Computed values

According to PBE, BaLuCuSe₃ (space group Cmcm) has a m*_DOS,h of 0.779 m0 and an energy separation between the highest and second-highest valence bands at the VBM k-point of 0.08 eV.